According to LDA, KAlSeTe (P21) (remark: doubtful: it includes the strain energy of another functional's geometry) has an energy relative to the I212121 order of -16.96 meV/atom.